DFT results

crystal	symmetry	method	result
CuAsTe2	Pnma	r²SCAN+rVV10	shear elastic modulus 18.2 GPa; Young's modulus E 47.3 GPa; Poisson ratio (ν) 0.30; D_calc 6.14 g/cm3; bulk modulus of elasticity 38.5 GPa; universal anisotropy 0.60
Ga4TiSc	I-4m2	r2SCAN	shear elastic modulus 66 GPa; Young's modulus E 162 GPa